Calculated properties

crystal & symmetry & theory & remark & result \\
\hline
strontium molybdenum oxide SrMo$_{2}$O$_{4}$ & P4/mbm, no. 127 & r2SCAN & - & unit cell volume 518.7 Å³; number of formula units Z 6 \\
Sr-Ti-Au compound SrTi$_{3}$Au$_{5}$ & P2$_{1}$/m, no. 11 & r2SCAN & - & unit cell volume (Z = 8) 1416 Å³ \\
barium copper phosphide BaCu$_{2}$P$_{4}$ & Fddd, no. 70 & HSE06 & - & unit cell volume 1189 Å³; number of atoms in the cell 56; volume per atom 21.24 Å³ \\
Sr-Al-Sn compound SrAlSn$_{3}$ & I4mm, no. 107 & PET-OMAD-S (machine-learned potential) & doubtful: this method may have relaxed the cell to another structure than the given one & unit cell volume 279.4 Å³; number of formula units Z 2; volume per atom 27.94 Å³ \\
TiAl$_{3}$ (titanium trialuminide) & P6$_{3}$/mmc, no. 194 & EAM (force field) & - & unit cell volume (Z = 2) 138.6 Å³ \\
In$_{2}$Al$_{2}$NP$_{2}$As & Pm, no. 6 & r2SCAN & - & unit cell volume (8 atoms) 164.5 Å³ \\
Rb$_{2}$HOCl & P2$_{1}$/m, no. 11 & HSE06 & - & unit cell volume (10 atoms) 249.6 Å³; volume per atom 24.96 Å³ \\
W2Ti2Si3Ge & Pm & PBEsol & - & unit cell volume 118.7 Å³; number of formula units Z 1 \\